{"formula": "monoclinic Co2PdPtNi8", "sg": "C2/m", "xc": "r2SCAN", "net magnetic moment μ [μ_B/atom]": 0.90}
{"formula": "I-copper tungsten sulfide", "case": "tungsten-on-sulfur antisite defect", "xc": "HSE06", "(2+/+) defect level below the bottom of the conduction band [eV]": 1.81, "(+/0) defect level above the top of the valence band [eV]": 1.16, "donor ionization energy (+/0) [eV]": 1.17, "acceptor ionization energy (0/−) [eV]": 1.75, "(0/−) defect level below the bottom of the conduction band [eV]": 0.57, "(−/2−) defect level above the top of the valence band [eV]": 2.31}
{"formula": "monoclinic Sn2Ge7C3", "sg": "Cm", "xc": "PBEsol", "remark": "doubtful: it relaxed to a cell whose proportions differ from the given one's by over 8%", "electronic DOS in a window of about ±0.4 eV centered on the Fermi energy [states/eV per atom]": 0.090}
{"formula": "trigonal Mg4Rh2Ag3", "sg": "P-3m1", "xc": "r2SCAN", "modulus of rigidity [GPa]": 40.0, "modulus of elasticity [GPa]": 106, "Poisson's coefficient ν": 0.32, "crystal density [g cm⁻³]": 7.10, "bulk modulus −V(∂P/∂V) [GPa]": 96.6, "elastic anisotropy index Aᵁ": 1.9}
{"formula": "orthorhombic KCa4(BO3)3", "sg": "Ama2", "case": "electrons as charge carriers", "xc": "r2SCAN with spin–orbit coupling", "maximum power factor per unit relaxation time (PF/τ) at room temperature [×10¹⁰ W/(m K² s)]": 5.8, "maximum power factor per unit relaxation time (PF/τ) at 600 K [×10¹⁰ W/(m K² s)]": 12, "maximum power factor per unit relaxation time (PF/τ) at 900 K [×10¹⁰ W/(m K² s)]": 20}
{"formula": "trigonal NiSeS", "sg": "P3m1", "xc": "r2SCAN+rVV10", "plasma frequency [eV]": 4.02, "root mean square (RMS) electron velocity on the Fermi surface [×10⁵ m/s]": 4.99, "product of resistivity and mean free path [×10⁻¹⁶ Ω m²]": 16.0, "min. plasma freq. [eV]": 4.01, "largest principal value of ω_p [eV]": 4.04, "ρ × λ (best axis) [×10⁻¹⁶ Ω m²]": 15.2}
{"formula": "triclinic dipotassium dimolybdate", "sg": "P-1", "xc": "r2SCANh", "theoretical direct band gap [eV]": 4.71}
{"formula": "tetragonal Sr2MnPd3As4", "sg": "P-4m2", "xc": "HSE06", "theoretical bandgap [eV]": 0.00}
{"formula": "monoclinic YAlSe2Cl2", "sg": "P2/c", "xc": "Meep, on r2SCAN with the gap of HSE06", "wire-grid polarizer extinction ratio at 193 nm [dB]": 36.2, "wire-grid transmission for the passed polarisation at 193 nm [%]": 23}
{"formula": "tetragonal CaNi4Sn2", "sg": "I4/mcm", "xc": "r2SCAN", "crystal density [g cm⁻³]": 7.48, "E_compound − E_competing phases [meV per atom]": -21, "cohesive energy per atom [eV atom⁻¹]": 4.20, "total DOS at the Fermi energy [per eV per atom]": 0.57}
{"formula": "orthorhombic TaVNiPt", "sg": "Pmmm", "xc": "r2SCAN", "R(450 nm) [%]": 52, "R(550 nm) [%]": 60, "R(633 nm) [%]": 64, "R(650 nm) [%]": 64}
{"formula": "cubic In2V2O7", "sg": "Fd-3m", "xc": "r2SCAN+U", "bulk modulus K [GPa]": 216}
{"formula": "tetragonal Cu4ZnS4", "sg": "I-42m", "xc": "r2SCAN", "ρλ along the worst axis [×10⁻¹⁶ Ω m²]": 14.3}
{"formula": "monoclinic BaSi(PO4)2", "sg": "C2/m", "xc": "r2SCAN", "C46 [GPa]": -3.0}
{"formula": "hexagonal Zr6PtGe2", "sg": "P-62m", "xc": "r2SCAN", "density of electronic states at ε_F [per eV per atom]": 0.88}
{"formula": "fcc Au(111)/rhombohedral GeSb2Te4(0001) junction", "xc": "r2SCAN+rVV10", "shortest distance across the interface [Å]": 2.79, "interfacial dipole [eV]": 0.871}
{"formula": "a-(Ta2O5)0.399(HfO2)0.503(SiO2)0.098", "xc": "r2SCAN+rVV10", "remark": "a learned potential made the glass; this method failed its lab check; its conductivities tend to be low", "κ_AF(600 K) [W/(m·K)]": 0.812}
{"formula": "monoclinic PdGeS2Se", "sg": "C2/m", "xc": "r2SCAN+rVV10", "mean atomic volume [Å³ per atom]": 22.4}
{"formula": "monoclinic LuYO2(O2)", "sg": "Cm", "xc": "r2SCAN", "mean onsite force constant of the lutetium atoms [N/m]": 252, "mean onsite force constant of the yttrium atoms [N/m]": 261, "mean onsite force constant of the oxygen atoms [N/m]": 201}
{"formula": "cubic MgTiCuZn", "sg": "F-43m", "case": "+3% biaxial strain parallel to (110)", "xc": "r2SCAN", "lowest optical phonon frequency at Γ (imaginary shown as negative) [1/cm]": 97.08}
{"formula": "cubic C(111)/orthorhombic BaSi2O5(100) junction", "xc": "r2SCAN+rVV10", "shortest distance across the interface [Å]": 3.09}
{"formula": "tetragonal Ba2ScTaO6", "sg": "P4/mmm", "xc": "r2SCAN", "ΔE_f [eV atom⁻¹]": -3.47}
{"formula": "trigonal TlGa4AlSb6", "sg": "P3m1", "xc": "LDA", "ΔE_f [eV atom⁻¹]": -0.09}
{"formula": "(1 0 0)-oriented monoclinic Cs5H4Br surface", "sg": "C2/m", "case": "13.2 Å thick layer", "xc": "BEEF-vdW", "CBM depth below vacuum [eV]": 1.48}
{"formula": "MgCdSe2", "sg": "P-4m2", "xc": "PBEsol", "mean atomic volume [Å³ per atom]": 27.1}
{"formula": "VCo2Pt6", "sg": "Fmmm", "xc": "r2SCAN", "n(V 3d) per atom summed over filled states": 3.8, "occupied V 3d band centre relative to E_F [eV]": -2.82, "n(Co 3d) per atom summed over filled states": 7.6, "occupied Co 3d band centre relative to E_F [eV]": -2.83, "n(Pt 5d) per atom summed over filled states": 9.0, "occupied Pt 5d band centre relative to E_F [eV]": -3.74}
{"formula": "β-Al0.25Ga1.75O3/β-Al1.25Ga0.75O3 heterostructure, coherently strained to (010)-oriented β-Al0.75In0.25GaO3", "xc": "a dielectric-dependent hybrid with spin–orbit coupling", "remark": "this method failed a lab check: barrier for holes", "valence-band offset (β-Al0.25Ga1.75O3 minus β-Al1.25Ga0.75O3) [eV]": 0.116}
{"formula": "Li4RaSb2", "sg": "R-3m", "xc": "HSE06", "mean atomic volume [Å³ per atom]": 25.4}
{"formula": "trigonal CsRbGeF6", "sg": "P312", "xc": "r2SCAN", "convex hull distance ΔE_hull [meV per atom]": 69, "cohesive energy per atom [eV atom⁻¹]": 4.12, "crystal density [g cm⁻³]": 3.41}
{"formula": "tetragonal CaMgGe", "sg": "P4/nmm", "xc": "r2SCAN shifted to the HSE06 gap", "index of refraction at 589 nm for light polarized perpendicular to the c-axis": 5.29, "refractive index n in the crystallographic c direction at λ = 589 nm": 5.67}
{"formula": "orthorhombic dilead oxide carbonate", "sg": "P212121", "xc": "r2SCAN", "high-frequency relative permittivity": 4.08, "ionic dielectric constant": 13.8, "real part of the refractive index": 2.02, "birefringence": 0.172, "normal-incidence reflectivity from ε_∞": 0.114, "high-frequency polarizability α_∞ [Å³ per formula unit]": 13.6}
{"formula": "rhombohedral K2LiAsBr6", "sg": "R-3", "xc": "r2SCAN+rVV10", "theoretical direct band gap [eV]": 3.06}